Computed values

MgSn₂Sb₂ in Cmc2₁ by r2SCAN+rVV10 -> occupation n_5s per Sn atom 1.8, EF-referenced center of mass of the occupied Sn 5s partial DOS -6.65 eV, occupation n_5p per Sn atom 2.2, EF-referenced center of mass of the occupied Sn 5p partial DOS -3.66 eV, occupation n_5s per Sb atom 1.7, EF-referenced center of mass of the occupied Sb 5s partial DOS -9.39 eV
thortveitite (Sc2Si2O7) in C2/m, O 1s core level, reference: IrO2, in space group 136 by r²SCAN -> binding energy relative to the valence band maximum 528.58 eV, core-level binding energy shift -1.42 eV, initial-state BE shift -3.89 eV, screening correction to the initial-state core-level shift 2.47 eV
ScCuIn₂ in Cmcm by r²SCAN -> shear modulus G 41.5 GPa, Young's modulus E 107 GPa, Poisson ratio 0.29, mass density 7.12 g cm⁻³, modulus of hydrostatic compression 84.8 GPa, universal elastic anisotropy index 0.72
Zr2MoB2 in P4/mbm by r²SCAN -> reflection dip wavelength λ_dip 580 nm, dip reflectance 44 %
SbAsTe3 in C2/m by r2SCAN shifted to the HSE06 gap + spin-orbit coupling -> theoretical excess of the optical onset over the energy gap 0.12 eV, direct absorption onset at α = 10 μm⁻¹ 0.92 eV, direct optical absorption coefficient α at λ = 589 nm 82 per μm, ideal solar cell efficiency for a 0.5 μm thick absorber with direct absorption only 8.8 %
Hf₂AlSi₂ in Immm by HSEsol -> theoretical bandgap energy 0.00 eV
CrNb4 in I4/m, on the lattice of TaNb4 by r²SCAN -> density of states within about 0.2 eV of the Fermi energy 1.348 states/eV per atom
HoRh₂ in Fd3̄m by MS2 -> ΔHf -0.71 eV/atom
LiAsSe₂ in Cc by r²SCAN -> largest linear electro-optic coefficient 24.4 pm/V, maximum n³r 877 pm/V, maximum n³r/ε with ε along the applied field 47.0 pm/V
Bi₂Cu₂ZrO₄Se₂ in I4/mmm by r2SCAN shifted to the HSE06 gap + spin-orbit coupling -> theoretical excess of the optical onset over the energy gap 0.30 eV, direct absorption onset at α = 10 μm⁻¹ 1.77 eV, direct optical absorption coefficient α at λ = 589 nm 30 per μm, ideal solar cell efficiency for a 0.5 μm thick absorber with direct absorption only 21.9 %
TlAlGeSiO6 in I41/a by r²SCAN -> theoretical bandgap energy 4.91 eV
Zr₂CoGa₂ in C2/m by r²SCAN -> maximum sphere-projected spin moment 1.03 μ_B